Computed values

1. InAlO3 (indium aluminum oxide) [R-3]: HSE calculated lowest direct bandgap 4.548 eV
2. MgGeN2(010) (Pna2_1) deposited on 4H SiC(11-20): r2SCAN+rVV10 with HSE06 band edges valence band offset ΔEv (positive if lower in the substrate) -1.73 eV, conduction band offset ΔEc (positive if lower in the substrate) -0.711 eV
3. LaCoIn5 [P4/mmm]: GGA-PBEsol N(E) within ~0.2 eV of EF 0.386 states/eV per atom
4. Mn2RhS4 (manganese rhodium sulfide) [P4_122]: r²SCAN mn* parallel to the (001) plane 1.5 m_e, electron effective mass along c 1.2 m_e